First-principles data

crystal	symmetry	case	functional	result
Pr2Cu2Cd	C2/m	-	DFT (r2SCAN)	ε_2^inter(0.5 eV) 80; ε_2^inter(0.75 eV) 59; ε_2^inter(1 eV) 34; ε_2^inter(1.25 eV) 28; ε_2^inter(1.5 eV) 21; ε_2^inter(2 eV) 12
clathrate-II CsNa2Si17	-	-	DFT (r2SCAN)	elastic constant C11 163 GPa; elastic constant C12 40.7 GPa; elastic constant C44 57.8 GPa
Pd4AuGa	Cmmm	-	DFT (r2SCAN)	mean Pd Bader volume 15.7 Å3; mean Au Bader volume 17.0 Å3; mean Ga Bader volume 11.8 Å3
RbSrZnBr5	C2/c	-	r²SCAN+rVV10	formation energy relative to the convex hull 53 meV/atom; cohesive energy of the solid 3.24 eV per atom; ρ 3.66 g cm⁻³
Zr3Ru4Ga	P4/mmm	-	DFT (r2SCAN)	ε_1 at 633 nm 11; ε″(633 nm) 22
CaFe4Sn6	I-42m	119Sn Mössbauer spectrum	DFT (r2SCAN)	average Mössbauer isomer shift (IS) referenced to CaSnO3 or SnO2 2.11 mm/s
SrZnO2 (001) (Pnma)/BaMoO4 (101) (I41/a) heterostructure	-	-	r²SCAN+rVV10 with HSE06 band edges	valence band offset ΔE_v (positive if lower in BaMoO4) 2.16 eV; conduction band offset ΔE_c (positive if lower in BaMoO4) 0.49 eV
BaCu2Ge	P63/mmc	-	SevenNet-l3i5 (machine-learned potential)	ΔE_f -0.29 eV per atom
Ba2NdNbO6	Fm-3m	-	DFT (r2SCAN)	barium electric field gradient (V_zz) 0.00 ×10²¹ V/m²; neodymium electric field gradient (V_zz) 0.00 ×10²¹ V/m²; niobium electric field gradient (V_zz) 0.00 ×10²¹ V/m²; oxygen electric field gradient (V_zz) -1.96 ×10²¹ V/m²; asymmetry parameter of the electric field gradient at O 0.00; O quadrupolar coupling magnitude 1.21 MHz
ordered NaI0.25Cl0.75	P2/c	-	r²SCAN+rVV10	formation energy relative to the convex hull 32 meV/atom; cohesive energy of the solid 3.19 eV per atom; ρ 2.76 g cm⁻³; ΔH_f (incl. SOC) -1.943 eV per atom
C17H16N2	I41	-	r²SCAN+rVV10	hole eff. mass (ab plane) 3.6 m0
Zr8Rh2FeNi	P4212	-2.25% biaxial strain in the (001) plane	DFT (r2SCAN)	theoretical band gap 0.00 eV